First-principles data

We ran r2SCAN+rVV10 on Tl3MnHf2Se6 [C2/m] and found that its free-carrier plasma frequency is 2.21 eV, its Fermi velocity v_F (rms) is 4.13 ×10⁵ m/s, its ρλ is 43.6 ×10⁻¹⁶ Ω m², its lowest Drude plasma frequency is 0.94 eV, its largest intraband plasma frequency is 2.64 eV and its ρλ product along the best axis is 30.7 ×10⁻¹⁶ Ω m².
We ran DFT-r2SCAN on Zn3TeS2 [Cc] and found that its calculated direct gap E_g^dir is 2.04 eV.
We ran r2SCAN+rVV10 on CoPdSb2 [P-3m1] and found that its formation energy per atom is -0.2 eV/atom.
We ran r2SCAN+U on MgV2O4 [I41/a] and found that its formation energy per atom is -2.7 eV/atom.
When TlAgVI6 [C2] is calculated with r2SCAN+U+rVV10, the net magnetization is 0.0 μB/atom.
When Cu4Au5Ge [P4/mmm] is calculated with DFT-r2SCAN, the calculated band gap is 0.0 eV.
We ran DFT-r2SCAN on Hg2Mg4S3Se3 [P3m1] (remark: without LO-TO splitting) and found that its maximum zone-center phonon frequency (no LO-TO splitting) is 385 cm-1.
We ran rVV10 on Ti2S3Te [P3m1] and found that its V/N is 22 Å³/atom.
We ran DFT-r2SCAN on Pt6ZnIn [P4/mmm] and found that its V/N is 15 Å³/atom.
When Mg on Ag's site in Ag2MgSnS4 [P-42m] is calculated with DFT-HSE06 (remark: further charges may be stable), the charge-state transition level (+1/0) referenced to the VBM is 1.55 eV and the charge-state transition level (+1/0) under the CBM is 0.04 eV.
When ErPt2Si2 [P4/nmm] is calculated with DFT-r2SCAN, the Er 5d partial density of states at the Fermi level per eV per Er atom is 0.60, the Pt 5d partial density of states at the Fermi level per eV per Pt atom is 0.34 and the Si 3p partial density of states at the Fermi level per eV per Si atom is 0.31.
When ZrNbSi2 [Amm2] is calculated with DFT-r2SCAN, the density is 6.08 g/cm3, the decomposition energy ΔE_d (compound minus competing phases) is 92 meV per atom, the cohesive energy E_c is 6.14 eV/atom and the DOS(E_F) is 0.50 per eV per atom.
We ran DFT-r2SCAN on Rh4Si3P [Pm] and found that its number of electrons in occupied 4d states per Rh atom is 8.3, its E_F-referenced center of mass of the occupied Rh 4d partial DOS is -3.32 eV, its number of electrons in occupied 3p states per Si atom is 2.6, its E_F-referenced center of mass of the occupied Si 3p partial DOS is -4.21 eV, its number of electrons in occupied 3p states per P atom is 3.3 and its E_F-referenced center of mass of the occupied P 3p partial DOS is -5.02 eV.
When MgNi4P2 [R-3m] is calculated with DFT-r2SCAN, the optical absorption per unit volume of a small spherical particle in water between 400 and 700 nm is 20 μm²/μm³ and the optical absorption per unit volume of a small spherical particle in water between 700 and 1350 nm is 8.0 μm²/μm³.
We ran DFT-r2SCAN on Ni9CuGe2 [P4/mmm] and found that its Ge NQCC (absolute value) is 0.808 MHz and its frequency of the uppermost Ge NQR line is 0.135 MHz.
When a tetragonal NbPd3(001)/face-centered cubic Ag(100) junction is calculated with r2SCAN+rVV10, the work of separation W_sep is 2.91 J m⁻², the shortest distance across the interface is 2.67 Å and the contact potential difference Φ(NbPd3) − Φ(Ag) is 0.462 eV.